Computed values

We ran DFT (PBEsol) on ZrTiMoN₃ in #149 and found that its unit cell volume (Z = 2) is 125.3 Å³. When LaAl in #139 is calculated with r2SCAN+rVV10, the cell volume is 429.2 Å³, the number of formula units Z is 8 and the volume per atom is 26.82 Å³. When KLaTi2O6 in I-42m is calculated with MACE-MPA-0 (machine-learned potential), the volume of the unit cell is 241.9 Å³ and the number of formula units Z is 2. When ilmenite CdSnO₃ is calculated with DFT (PBEsol), the unit cell volume (hexagonal axes) is 391.9 Å³ and the number of formula units Z is 6. When chalcopyrite CuAlTe₂ is calculated with PET-OMat-S+D3(BJ) (machine-learned potential), the conventional cell volume is 428.7 Å³ and the number of atoms in the cell is 16. We ran DFT (PBEsol) on MgMn₃OTe₃ in #5 and found that its volume of the unit cell (Z = 2) is 363.5 Å³ and its volume per atom is 22.72 Å³. We ran N12 on Y2ZrIr3 in P-3m1 and found that its unit cell volume (Z = 1) is 112.8 Å³. When MgGeSSe in R3m is calculated with DFT (PBE), the unit cell volume (hexagonal axes, Z = 3) is 249.6 Å³. We ran DFT (r2SCAN) on ScAgGe in #189 and found that its volume of the unit cell (Z = 3) is 165.4 Å³ and its volume per atom is 18.38 Å³. When Cs₂Li₂HfTe₄ in #21 is calculated with r2SCAN+rVV10, the cell volume V is 667.1 Å³ and the number of atoms in the cell is 18. When Ru₂VO₆ in #136 is calculated with r2SCAN+U, the unit cell volume is 186.1 Å³ and the number of formula units Z is 2. When LaYGeSe in #160 is calculated with DFT (r2SCAN), the unit-cell volume (hexagonal axes, 12 atoms) is 331.1 Å³. When GaCrSe3 in Pnma is calculated with DFT (r2SCAN), the unit cell volume (Z = 4) is 482.6 Å³. We ran HSE06+D3 on InSbS3 in Pnma and found that its unit cell volume (Z = 4) is 449.6 Å³. We ran r2SCAN+rVV10 on KBaCaYTe₄ in #10 and found that its unit cell volume is 289.4 Å³, its number of atoms in the cell is 8 and its volume per atom is 36.18 Å³. When YNi₂Sn₂ in #12 is calculated with DFT (r2SCAN), the volume of the unit cell is 194.1 Å³ and the number of atoms in the cell is 10.